DFT results

2H-WS2, H-H pair (H_i–H_i) by HSE -> net magnetic moment of the defect with charge 0 0 Bohr magnetons
B4 ZnO, N-N pair (N_O–N_O) by HSE (remark: the host may rearrange around N_O–N_O(+3)) -> net magnetic moment of the defect with charge +3 1 Bohr magnetons
quartz (SiO2) (P3221), C-K pair (C_O–K_i) by HSE (remark: C_O–K_i(+2) may not be converged) -> net magnetic moment of the defect with charge +2 1 Bohr magnetons
theta-Al2O3, Ga-Ga pair (Ga_Al–Ga_Al) by HSE (remark: some electrons of Ga_Al–Ga_Al(-2) may be the host's own; the host may rearrange around Ga_Al–Ga_Al(-2)) -> net magnetic moment of the defect with charge -2 0 Bohr magnetons